Computed values

Crystal	Space group	Case	experiment	Functional	Remark	Result
Zn2Sn3O8	P63mc, no. 186	-	-	DFT (r2SCAN)	-	strongest Raman line 644 cm-1; strongest Raman line percent of area 31; strongest Raman line efficiency 81 ×10⁻⁹ per cm per sr; total Raman efficiency 260 ×10⁻⁹ per cm per sr; mean electronic permittivity 4.00
Ni4Pt3	R3, no. 146	-	-	DFT (r2SCAN)	-	plasma frequency 5.07 eV; rms Fermi velocity 3.32 ×10⁵ m/s; resistivity times mean free path 8.15 ×10⁻¹⁶ Ω m²; lowest plasma frequency 4.96 eV; highest plasma frequency 5.13 eV; resistivity times mean free path along best axis 7.85 ×10⁻¹⁶ Ω m²
Ni(O2)2F2	Pca21, no. 29	-	-	r2SCAN+rVV10 and HSE06	-	strongest infrared line 495 cm-1; strongest infrared line's intensity 189 km/mol; total infrared intensity 1059 km/mol; highest polar longitudinal frequency 1532 cm-1
Sc1.875Al0.125Te3	Fddd, no. 70	randomly substituted solid solution	-	hybrid DFT (HSE06)	-	calculated band gap with spin-orbit coupling 0.38 eV; calculated gap bowing -1.12 eV
LiSAF	P-31c, no. 163	-	-	DFT (r2SCAN)	-	bulk modulus 66 GPa
CaPt2Bi2	P21/m	-	-	r2SCAN+rVV10	-	nearest neighbours (Pt–Bi) 2.74 Å; nearest neighbours (Ca–Pt) 2.96 Å
ordered Hf0.875Zr0.125O2	P-1, no. 2	mobile electrons	-	hybrid DFT (HSE06)	-	highest power factor over relaxation time (300 K) 6.7 ×10¹⁰ W/(m K² s); highest power factor over relaxation time (600 K) 13 ×10¹⁰ W/(m K² s); highest power factor over relaxation time (900 K) 16 ×10¹⁰ W/(m K² s)
iron trialuminide	P42/mnm, no. 136	at 600 K	-	DFT (r2SCAN)	-	frequency below which heat is carried (50%) 84 cm-1; frequency below which heat is carried (90%) 237 cm-1
Pd12CuSn6	R-3, no. 148	neutral nitrogen interstitial defect (N_i), 38-atom cell	-	DFT-PBEsol	-	density of states within about 0.4 eV of the Fermi level 0.363 states/eV per atom
Ba2Ag3ZnGa4	P-4m2, no. 115	-	-	DFT (r2SCAN)	-	states at the Fermi level 0.58 per eV per atom
Pnma LaGaO3(001) on I-42m Cu2HgGeS4(110)	-	-	-	r2SCAN+rVV10 with HSE06 band edges	-	valence offset (film less substrate) -1.47 eV; conduction offset (film less substrate) 2.95 eV
Ge2ZrTiO8	Imm2	on the lattice of Hf2ZrTiO8	-	DFT (r2SCAN)	-	calculated smallest direct gap 1.502 eV
Zn2SnSe4	I-4, no. 82	zinc on the tin site (Zn_Sn), in the growth that favours it most	-	r2SCAN+rVV10 with HSE06 band edges	further charges may be stable	formation energy with Fermi level at valence band top (charge -1) 2.26 eV; formation energy with Fermi level at valence band top (charge -2) 3.19 eV
Li3TbDy2S6	C2/m, no. 12	-	-	DFT (r2SCAN)	-	electron density of states mass 1.2 m_e; effective density of conduction states at 300 K 3.2e+19 per cm³; distance to the next conduction band 0.63 eV; hole mass 0.96 m_e; hole density of states mass 2.7 m_e; effective density of valence states at 300 K 1.1e+20 per cm³
silver indium telluride	I-42m, no. 121	+1% biaxial strain in the (110) plane	unstrained AgInTe2 (I-42d): electronic permittivity 6.48 (300 K, E perpendicular to [111]); unstrained AgInTe2 (chalcopyrite, I-42d): refractive index 3.4	GAM	doubtful	mean electronic relative permittivity 7.419; long-wavelength refractive index (mean over directions) 2.724
Ni3Sb2	Ibam	-	-	DFT-PBEsol	-	volume 15 Å³ per atom
Sr2Ca2Ag15	R-3m, no. 166	-	-	DFT (r2SCAN)	-	plasma frequency 4.79 eV; rms Fermi velocity 7.03 ×10⁵ m/s; resistivity times mean free path 15.9 ×10⁻¹⁶ Ω m²; lowest plasma frequency 4.69 eV; highest plasma frequency 4.84 eV; resistivity times mean free path along best axis 15.4 ×10⁻¹⁶ Ω m²
rock-salt PbTe	Fm-3m	(210) surface, ending in half a plane of PbTe over PbTe, from the bulk band edges	PbTe (Fm-3m): surface electron affinity 4.6 eV	r2SCAN+rVV10	-	surface electron affinity 3.8 eV
Mg2Tl	P-62m, no. 189	-	-	DFT (r2SCAN)	-	mean Bader basin volume (Mg) 8.9 Å³; mean Bader basin volume (Tl) 51.3 Å³
cesium hexafluoroscandate	Fm-3m, no. 225	-	-	HSE06+BSE	-	binding energy of the lowest direct exciton 2.319 eV; energy of the lowest bright exciton 6.213 eV; refractive index at 589 nm with excitons 1.557
YCu2ScTe4	P2/m, no. 10	valence-band holes	-	r2SCAN + spin-orbit coupling	The undoped crystal's own electrons and holes change the coefficient by 10 μV/K or more up to 10¹⁸ per cm³ at 300 K, up to 10¹⁹ at 600 K and up to 10²⁰ at 900 K, and the second set's often at heavier doping and lower temperature too. Those values hang on the gap, and on giving electrons and holes the same relaxation time. r2SCAN usually makes a gap too narrow. HSE06 gives these bands a gap of 0.49 eV	highest power factor over relaxation time (300 K) 4.1 ×10¹⁰ W/(m K² s); highest power factor over relaxation time (600 K) 13 ×10¹⁰ W/(m K² s); highest power factor over relaxation time (900 K) 24 ×10¹⁰ W/(m K² s)
Pt4IrSe4	P21/c, no. 14	-	-	DFT (r2SCAN)	-	volume 19 Å³ per atom
EuVO2(SeO3)2	P-1, no. 2	-	-	DFT (r2SCAN)	-	energy above hull 0.0 meV/atom; cohesive energy 4.75 eV/atom; density 5.01 g/cm³
BiSbSeTe2	C2, no. 5	-	-	DFT (r2SCAN)	-	calculated smallest direct gap 0.648 eV
Pb3TiO5	P21, no. 4	-	-	DFT (r2SCAN)	-	electronic permittivity 5.03; ionic permittivity 13.8; refractive index 2.24; birefringence 0.091; reflectance below the gap 0.147; electronic polarisability 22.2 Å³ per formula unit
CsTbZnSe3	Cmcm	-	-	r2SCAN+rVV10 shifted to the HSE06 gap	-	refractive index at long wavelengths 2.30; electronic permittivity 5.29; refractive index at 589 nm 2.43; birefringence at long wavelengths 0.118; birefringence at 589 nm 0.151; Abbe number 13
CdBeS2	Pna21, no. 33	at 600 K	-	DFT (r2SCAN)	-	lattice thermal conductivity 3.3 W/(m K); isotopically pure lattice thermal conductivity 3.3 W/(m K); lattice thermal conductivity in 100 nm grains 1.9 W/(m K); lattice thermal diffusivity 1.6 mm²/s; isochoric heat capacity 2.07 MJ/(m³ K); heat capacity weighted anharmonic linewidth percent of frequency 2.8
HfRhZnAl	F-43m, no. 216	-	-	DFT (r2SCAN)	-	shear modulus 39.0 GPa; Young's modulus 108 GPa; Poisson ratio 0.39; density 9.97 g/cm³; hydrostatic bulk modulus 162 GPa; universal anisotropy index 4.0
Cs2RbAuF6	Fm-3m, no. 225	-	-	DFT (r2SCAN)	-	electrons per atom (filled shells, F 2p) 5.7; band centre from the valence band top (filled shells, F 2p) -3.08 eV
K2Te	Fm-3m	Ba on K's site	-	r2SCAN+rVV10 with HSE06 band edges	-	transition level above valence band (+1/0) 2.85 eV; transition level below conduction band (+1/0) 0.14 eV
Li2(OH)I	Pnma	-	-	DFT (r2SCAN)	-	electron Frohlich coupling 2.15; electron polaron binding 87 meV; electron polaron mass 0.63 m_e; mean longitudinal polar phonon 39 meV
cubic strontium stannate	Pm-3m, no. 221	-	-	DFT (r2SCAN)	-	shear modulus 102 GPa; Young's modulus 254 GPa